orthorhombic Co5Nb (space group Cmmm, no. 65) by PBEsol+DMFT → largest lasting moment of a d shell in the paramagnet 0.584 μB, largest instantaneous moment of a d shell 1.738 μB, mass enhancement of the quasiparticles 1.873
monoclinic AgCoAs (space group Pm, no. 6) by r²SCAN+rVV10 → formation energy -0.09 eV/atom
orthorhombic SnRh2Sb (space group Pmn21, no. 31) by r²SCAN → electrons per atom (filled shells, Sb 5s) 1.5, band centre from the Fermi level (filled shells, Sb 5s) -10.13 eV, electrons per atom (filled shells, Sb 5p) 3.1, band centre from the Fermi level (filled shells, Sb 5p) -4.06 eV
hexagonal Pt5Sr (space group P6/mmm, no. 191), (21-31) surface plane by r²SCAN+rVV10 → surface energy 1.96 J/m2